{"compound": "MgScIrNi", "space_group": "F-43m", "method": "r2SCAN+rVV10", "conventional cell volume [Å³]": 240.9, "number of formula units Z": 4}